## SrAl₂Po₄ in I422
rev-vdW-DF2 results
hole mass (harmonic mean over directions): 0.204 m_e

## Cu2SnCl6 in R3
r²SCAN+D3(BJ) results
hole mass (harmonic mean over directions): 3.612 m_e

## Mg₅BeNiS₈ in Immm
DFT (r2SCAN) results
hole mass (harmonic mean over directions): 0.797 m_e

## CdNb2O6 in Amm2
DFT (r2SCAN) results
remark: doubtful
hole mass (harmonic mean over directions): 2.695 m_e

## PbZn3SSe3 in Pmm2, +1.5% uniaxial strain along [010], other dimensions held
GLLB-SC results
hole mass (harmonic mean over directions): 0.764 m_e

## MgGeO3 in R32
DFT (LDA) results
remark: doubtful
hole mass (harmonic mean over directions): 2.443 m_e

## MgZn2Se3 in P3m1
DFT (LDA) results
hole mass (harmonic mean over directions): 0.273 m_e
shear modulus (Hill average): 23.51 GPa
Young's modulus (Hill average): 62.86 GPa
elastic constant C11: 102.9 GPa
elastic constant C12: 47.14 GPa

## CdAl₂O₄ (cadmium aluminate) in P2₁/m, under biaxial strain of +2% in the (001) plane, other dimensions fixed
DFT (r2SCAN) results
remark: doubtful
hole mass (harmonic mean over directions): 2.321 m_e

## LiScAuGa in F4̄3m
DFT (LDA) results
hole mass (harmonic mean over directions): 0.392 m_e

## Ca₂Zn₂SeTe₃ in Cm
r²SCAN+D4 results
hole mass (harmonic mean over directions): 0.707 m_e

## C6H7NS3 in P21/m
r²SCAN+D3(BJ) results
remark: doubtful
hole mass (harmonic mean over directions): 1.654 m_e

## Ga₃AlN₂P₂ in Amm2
hybrid DFT (HSE06) results
hole mass (harmonic mean over directions): 0.292 m_e

## RbAgCdS₂ in P2/c
DFT (LDA) results
hole mass (harmonic mean over directions): 0.906 m_e

## FeN₃O₃Br in P6₃mc, at 2 GPa
DFT (LDA) results
remark: doubtful
hole mass (harmonic mean over directions): 2.212 m_e

## MgTiSe3 in R-3
GLLB-SC results
hole mass (harmonic mean over directions): 0.388 m_e

## C₉H₄ClN₃S₂ in P2₁/c
DFT (LDA) results
hole mass (harmonic mean over directions): 3.579 m_e

## CaTaNO2 in P4/mmm
DFT (PBEsol) results
hole mass (harmonic mean over directions): 0.263 m_e
shear modulus (Hill average): 121.8 GPa
Young's modulus (Hill average): 307.0 GPa
elastic constant C11: 460.2 GPa
elastic constant C12: 83.42 GPa

## In2Al5As5Sb2 in R3m
DFT (PBEsol) results
hole mass (harmonic mean over directions): 0.151 m_e
shear modulus (Hill average): 31.62 GPa
Young's modulus (Hill average): 80.83 GPa
elastic constant C11: 108.4 GPa
elastic constant C12: 38.99 GPa

## Ti₃Pd₄Sb₄ in I4̄2m
DFT (PBEsol) results
hole mass (harmonic mean over directions): 0.801 m_e

## CH₇In₃O in P1̄
MGGAC results
hole mass (harmonic mean over directions): 1.267 m_e

## B₃N₂P in R32
TPSS results
hole mass (harmonic mean over directions): 0.879 m_e

## NaSnH in P2₁/m
HLE17 results
hole mass (harmonic mean over directions): 0.168 m_e

## Mn₂GeSe₄ in I4̄2m, -2.4% uniaxial strain parallel to [001]
DFT (PBEsol) results
remark: doubtful
hole mass (harmonic mean over directions): 2.224 m_e

## Li2Nb2Se3Te in P3m1
DFT (r2SCAN) results
hole mass (harmonic mean over directions): 0.672 m_e